| Compound | Symmetry | Functional | Result |
|---|---|---|---|
| Tm2Pt | Pnma | r²SCAN | Fermi-level DOS projected onto Tm 5d orbitals (per eV per Tm atom) 0.90; Fermi-level DOS projected onto Pt 5d orbitals (per eV per Pt atom) 0.13 |
| Na4AuPu3S8 | C2/m | r²SCAN | Fermi-level DOS projected onto Au 5d orbitals (per eV per Au atom) 0.59; Fermi-level DOS projected onto Pu 6d orbitals (per eV per Pu atom) 0.070; Fermi-level DOS projected onto Pu 5f orbitals (per eV per Pu atom) 1.03; Fermi-level DOS projected onto S 3p orbitals (per eV per S atom) 0.20 |
| CaNiSi3 | I4mm | r²SCAN | Fermi-level DOS projected onto Ca 3d orbitals (per eV per Ca atom) 0.12; Fermi-level DOS projected onto Ni 3d orbitals (per eV per Ni atom) 0.25; Fermi-level DOS projected onto Si 3p orbitals (per eV per Si atom) 0.23 |
| NiRh | C2/m | r²SCAN | Fermi-level DOS projected onto Ni 3d orbitals (per eV per Ni atom) 1.15; Fermi-level DOS projected onto Rh 4d orbitals (per eV per Rh atom) 1.12 |
| Pt2AsO6 | P42/mnm | r²SCAN | Fermi-level DOS projected onto Pt 5d orbitals (per eV per Pt atom) 0.34; Fermi-level DOS projected onto As 4s orbitals (per eV per As atom) 0.13; Fermi-level DOS projected onto As 4p orbitals (per eV per As atom) 0.034; Fermi-level DOS projected onto O 2p orbitals (per eV per O atom) 0.062 |
| Hf2IrPd | Cmcm | r²SCAN | Fermi-level DOS projected onto Hf 5d orbitals (per eV per Hf atom) 0.66; Fermi-level DOS projected onto Ir 5d orbitals (per eV per Ir atom) 0.21; Fermi-level DOS projected onto Pd 4d orbitals (per eV per Pd atom) 0.30 |
| B19 VPt | Pmma | r²SCAN | Fermi-level DOS projected onto V 3d orbitals (per eV per V atom) 0.64; Fermi-level DOS projected onto Pt 5d orbitals (per eV per Pt atom) 0.15 |
| MgMn2Pd5 | I4/mmm | r²SCAN | Fermi-level DOS projected onto Mn 3d orbitals (per eV per Mn atom) 0.15; Fermi-level DOS projected onto Pd 4d orbitals (per eV per Pd atom) 0.13 |
| Y8SnBi3Te4 | R-3m | r²SCAN+rVV10 | Fermi-level DOS projected onto Te 5p orbitals (per eV per Te atom) 0.069 |
| In2SnSb3 | Cc | r²SCAN+rVV10 | Fermi-level DOS projected onto In 5s orbitals (per eV per In atom) 0.047; Fermi-level DOS projected onto In 5p orbitals (per eV per In atom) 0.12; Fermi-level DOS projected onto Sn 5s orbitals (per eV per Sn atom) 0.30; Fermi-level DOS projected onto Sn 5p orbitals (per eV per Sn atom) 0.25; Fermi-level DOS projected onto Sb 5s orbitals (per eV per Sb atom) 0.060; Fermi-level DOS projected onto Sb 5p orbitals (per eV per Sb atom) 0.29 |
| Ta2RhCu | P4mm | r²SCAN | Fermi-level DOS projected onto Ta 5d orbitals (per eV per Ta atom) 0.63; Fermi-level DOS projected onto Rh 4d orbitals (per eV per Rh atom) 0.53; Fermi-level DOS projected onto Cu 3d orbitals (per eV per Cu atom) 0.091 |
| Y4PTe3 | I4/mmm | r²SCAN+rVV10 | Fermi-level DOS projected onto Y 4d orbitals (per eV per Y atom) 0.66; Fermi-level DOS projected onto P 3p orbitals (per eV per P atom) 0.061; Fermi-level DOS projected onto Te 5s orbitals (per eV per Te atom) 0.006; Fermi-level DOS projected onto Te 5p orbitals (per eV per Te atom) 0.059 |